Compound  Space group  Method  Result
YLuAl2O6  R-3  mBEEF  unit cell volume (hexagonal axes) 372.9 Å³; number of atoms in the cell 30
Mo2Si  I4/mcm  r²SCAN  unit cell volume (Z = 4) 173.1 Å³
MgCdS2  R-3m  r²SCAN  unit-cell volume (hexagonal axes) 228.2 Å³; number of atoms in the cell 12; volume per atom 19.02 Å³
orthorhombic SnAu₂MgBa  F222, No. 22  PET-MAD-S 1.6 (machine-learned potential)  unit cell volume 509.8 Å³; number of formula units Z 4
rhombohedral Be₃HgS₃Se  R3m, No. 160  PBEsol  unit-cell volume (hexagonal axes) 413.8 Å³; number of formula units Z 3; volume per atom 17.24 Å³
CaLa5Pt6  Immm  r²SCAN  unit cell volume 574.6 Å³; number of atoms in the cell 24
rhombohedral Cd₂SeTe  R3m, No. 160  Stillinger-Weber (force field)  conventional cell volume (hexagonal axes) 368.7 Å³; number of formula units Z 3; volume per atom 30.73 Å³
Tl6WO12  R-3  PET-OMat-S (machine-learned potential)  cell volume V (hexagonal axes, 57 atoms) 814.4 Å³; volume per atom 14.29 Å³
orthorhombic FeMnGe  Pmmn, No. 59  r²SCAN  volume of the unit cell (Z = 2) 82.68 Å³
Zr2FeZn  P4/mmm  PBEsol  volume of the unit cell (Z = 1) 66.71 Å³
Sr-åkermanite (strontium magnesium disilicate)  P4̄2₁m, No. 113  r2SCAN+rVV10  unit cell volume 328.1 Å³; number of formula units Z 2; volume per atom 13.67 Å³
monoclinic Li₄Na₂Br₃Cl₃  Cm, No. 8  PBEsol  volume of the conventional unit cell 595.0 Å³; number of formula units Z 2
tetragonal In₃CuAs₂Se₂  P4̄m2, No. 115  r²SCAN  cell volume V 212.4 Å³; number of formula units Z 1
orthorhombic TaCu₂TlS₄  Ama2, No. 40  CHGNet 0.3.0 (machine-learned potential)  cell volume V 794.7 Å³; number of formula units Z 4; volume per atom 24.83 Å³
hexagonal Hf₅C₄S  P6₃/mmc, No. 194  PBE  conventional cell volume 271.2 Å³; number of formula units Z 2
rhombohedral lutetium(III) selenide  R3̄c, No. 167  PBEsol  cell volume V (hexagonal axes) 789.5 Å³; number of formula units Z 6